Calculated properties

## MgSc2MoO6 [P1]
r²SCAN+U and HSE06 results
highest longitudinal piezoelectric constant e: 0.69 C/m2
maximum longitudinal piezoelectric strain coefficient: 2.9 pC/N
maximum shear piezoelectric coefficient d: 4.6 pC/N
abs(d$_h$): 2.6 pC/N
largest longitudinal piezoelectric voltage constant: 19.1 mV m/N
maximum thickness-mode electromechanical coupling coefficient k_t²: 1.3 %